[r²SCAN] B₂PSb (space group No. 115): calculated VBM–CBM gap = 0.70 eV